Simulation summary

r2SCAN with HSE06 band edges gives Eu on La's site in RbLaW2O8 [C2/m] (in the growth that favours it most) a formation energy (EF = Eg/2) of 0.12 eV.
HSE gives the (100) surface of GdFeO3-type VYO3 (11.2 Å thick layer) a magnetic moment of 0.4 μB/atom.
r2SCAN+rVV10 predicts that glassy ZrO2-TiO2 (molar ratio 65:35) (remark: a learned potential made the glass) has a mass per unit volume of 4.97 g/cc.
r²SCAN gives ZrHfO [P3m1] an electronic DOS at the Fermi energy of 0.24 per eV per atom.
DFT-LDA predicts that L12 Cu3Au has an electronic density of states near the Fermi level (within about 0.4 eV) of 0.264 states/eV per atom.
r²SCAN gives AlTa4C3 [P6_3/mmc] a formation energy per atom of -0.7 eV/atom.
r2SCAN+D3 gives glassy S37.5Ge37Ga13Te12.5 (remark: a learned potential made the glass) a formation energy per atom of -0.240 eV/atom.
r²SCAN gives VKOF4 [P2_1/c] a highest polar LO phonon frequency of 1100 cm⁻¹.
r²SCAN predicts that InMnNb2 [P4/mmm] has a calculated bandgap energy of 0.0 eV.
HSE predicts that Nd2CN2O2 [P-3m1] has a largest local spin magnetic moment μ_spin of 2.823 μ_B.
r²SCAN gives CrIn3S6 [R3] a mean-field ordering temperature of 16 K and a ΘCW of -4.8 K.
r2SCAN+rVV10 predicts that KGaBiSb2As [Pnma] has an incompressibility of 29 GPa.